{"formula": "RbInS2", "sg": "I-42d", "xc": "r²SCAN+rVV10", "density [g/cm³]": 3.73, "energy above competing phases [meV/atom]": 49, "cohesive energy [eV/atom]": 3.52}
{"formula": "KPt4SiAs2", "sg": "P4/mmm", "xc": "r2SCAN meta-GGA", "density [g/cm³]": 10.42, "cohesive energy [eV/atom]": 4.85, "states at Fermi level [per eV per atom]": 0.39}
{"formula": "MnNi2Be", "sg": "P4/mmm", "xc": "r2SCAN meta-GGA", "density [g/cm³]": 7.35, "cohesive energy [eV/atom]": 4.45, "states at Fermi level [per eV per atom]": 0.266}
{"formula": "vacancy-ordered double perovskite Cs2PdBr6", "xc": "r²SCAN+rVV10", "density [g/cm³]": 4.80, "cohesive energy [eV/atom]": 2.85}
{"formula": "LiPd3", "sg": "Fm-3m", "xc": "DFT (PBE)", "density [g/cm³]": 9.10, "energy above competing phases [meV/atom]": 86, "cohesive energy [eV/atom]": 3.37, "states at Fermi level [per eV per atom]": 1.44}
{"formula": "K3Sb7", "sg": "P6_3mc", "xc": "r2SCAN meta-GGA", "density [g/cm³]": 3.00, "energy above competing phases [meV/atom]": 33, "cohesive energy [eV/atom]": 2.37}
{"formula": "Bi2VO5", "sg": "Cmc2_1", "xc": "r²SCAN+U+rVV10", "density [g/cm³]": 8.24}
{"formula": "TiH", "sg": "Fm-3m", "xc": "r2SCAN meta-GGA", "density [g/cm³]": 4.07, "energy above competing phases [meV/atom]": 58, "cohesive energy [eV/atom]": 3.87, "states at Fermi level [per eV per atom]": 0.54}
{"formula": "Ca2MnSbO6", "sg": "P-1", "xc": "r²SCAN+U+rVV10", "density [g/cm³]": 5.04, "energy above competing phases [meV/atom]": -15}
{"formula": "Y2Ti3O9", "sg": "P2_1/m", "xc": "r2SCAN meta-GGA", "density [g/cm³]": 4.65, "energy above competing phases [meV/atom]": 22, "cohesive energy [eV/atom]": 6.98}
{"formula": "NaZnZr2F11", "sg": "C2/m", "xc": "r2SCAN meta-GGA", "density [g/cm³]": 3.74, "energy above competing phases [meV/atom]": 4, "cohesive energy [eV/atom]": 5.21}
{"formula": "LiAgCuO2", "sg": "C2/m", "xc": "r2SCAN meta-GGA", "density [g/cm³]": 6.37, "energy above competing phases [meV/atom]": 26, "cohesive energy [eV/atom]": 3.80}
{"formula": "TlI", "sg": "I-43m", "xc": "r2SCAN meta-GGA", "density [g/cm³]": 3.35, "energy above competing phases [meV/atom]": 150, "cohesive energy [eV/atom]": 2.28, "observed": "TlI (Cmcm): density 7.09 g/cm³ (288 to 298 K), cohesive energy 425 kJ/mol (heats of formation)"}
{"formula": "TlCu2S2", "sg": "I4/mmm", "xc": "r2SCAN meta-GGA", "density [g/cm³]": 6.83, "energy above competing phases [meV/atom]": -22, "cohesive energy [eV/atom]": 3.51, "states at Fermi level [per eV per atom]": 0.51}
{"formula": "Mg2SCl2", "sg": "R-3m", "xc": "optB86b-vdW", "density [g/cm³]": 2.47, "energy above competing phases [meV/atom]": 3}
{"formula": "HfRuTi2N4", "sg": "P4mm", "xc": "r2SCAN meta-GGA", "density [g/cm³]": 8.769, "mean distance to the nearest neighbour [Å]": 2.081, "lattice constant a [Å]": 3.086, "lattice constant c [Å]": 8.578, "mean distance from the Ru site to its 6 nearest neighbours [Å]": 2.181}